Within PET-OMat-S (machine-learned potential), CoPt3Si4 (space group Pm, No. 6) is found to have a volume of the conventional unit cell (Z = 1) of 115.0 Å³.

InNiPd4 (space group Cmmm, No. 65) was studied in PET-OMat-S (machine-learned potential), where its volume of the conventional unit cell equals 183.9 Å³ and its number of formula units Z equals 2.

Within CAM-B3LYP, O3TeZn4 (space group I-42m, No. 121) is found to have a volume of the conventional unit cell (16 atoms) of 242.3 Å³.

AgAu2Sc3 (space group P4/mmm, No. 123) was studied in DFT-PBEsol, where its volume of the conventional unit cell (6 atoms) equals 114.3 Å³.

As2HKO6 (space group P1, No. 1) was studied in DFT-HSE06, where its volume of the conventional unit cell (10 atoms) equals 169.1 Å³ and its volume per atom equals 16.91 Å³.

Within DFT-r2SCAN, As2Cu2KSm (space group P-3m1, No. 164) is found to have a volume of the conventional unit cell of 133.3 Å³ and a number of formula units Z of 1.

Within DFT-r2SCAN, B2Ru2Tb (space group I4/mmm, No. 139) is found to have a volume of the conventional unit cell (10 atoms) of 147.5 Å³.

Within DFT-r2SCAN, LiCrBr4 (space group I-4) is found to have a volume of the conventional unit cell (12 atoms) of 371.3 Å³.

Co2HfSi2 (space group I4/mmm, No. 139) was studied in DFT-PBE, where its volume of the conventional unit cell (Z = 2) equals 134.5 Å³ and its volume per atom equals 13.45 Å³.

Within DFT-r2SCAN, Ag4Ga3Sr2Zn (space group P-4m2, No. 115) is found to have a volume of the conventional unit cell (Z = 1) of 217.7 Å³ and a volume per atom of 21.77 Å³.

Within DFT-PBEsol, Al6N5P (space group P3m1) is found to have a volume of the conventional unit cell of 140.9 Å³, a number of atoms in the cell of 12 and a volume per atom of 11.74 Å³.

Within DFT-PBEsol, CoCuGeSi (space group Pm, No. 6) is found to have a volume of the conventional unit cell of 103.4 Å³, a number of atoms in the cell of 8 and a volume per atom of 12.93 Å³.

caesium nitrate (space group R-3c, No. 167) was studied in r2SCAN+rVV10, where its volume of the conventional unit cell (hexagonal axes, Z = 6) equals 673.2 Å³ and its volume per atom equals 22.44 Å³.

Within BEEF-vdW, Cu4Te4Zr (space group I-42m, No. 121) is found to have a volume of the conventional unit cell of 469.9 Å³ and a number of formula units Z of 2.

Within DFT (LDA), BiSbSe3 (space group Cm) is found to have a volume of the conventional unit cell of 524.1 Å³ and a number of atoms in the cell of 20.

Ni15AlGe4 (space group P4/mmm) was studied in DFT-r2SCAN, where its volume of the conventional unit cell equals 220.2 Å³ and its number of formula units Z equals 1.